[r2SCAN meta-GGA] AuBa2Zn (Amm2): elastic stiffness constant C11 = 39.4 GPa, elastic stiffness constant C12 = 25.8 GPa, elastic stiffness constant C13 = 22.5 GPa, elastic stiffness constant C22 = 33.9 GPa, elastic stiffness constant C23 = 18.3 GPa, elastic stiffness constant C33 = 23.8 GPa
[r2SCAN+rVV10] C5H4O2N2 (P21/m): elastic stiffness constant C44 = 3.4 GPa, elastic stiffness constant C55 = 33.3 GPa, elastic stiffness constant C66 = 2.0 GPa, elastic stiffness constant C15 = -0.4 GPa, elastic stiffness constant C25 = 1.8 GPa, elastic stiffness constant C35 = -30.3 GPa
[r2SCAN meta-GGA] MnPd4Cu4 (I4/mmm): elastic stiffness constant C11 = 259 GPa, elastic stiffness constant C12 = 90.4 GPa, elastic stiffness constant C13 = 141 GPa, elastic stiffness constant C33 = 210 GPa, elastic stiffness constant C44 = 85.0 GPa, elastic stiffness constant C66 = 30.1 GPa
[r2SCAN meta-GGA] Al2Ga2Mg (I4/mmm): elastic stiffness constant C11 = 82.8 GPa, elastic stiffness constant C12 = 78.8 GPa, elastic stiffness constant C13 = 28.1 GPa, elastic stiffness constant C33 = 187 GPa, elastic stiffness constant C44 = 31.2 GPa, elastic stiffness constant C66 = 8.3 GPa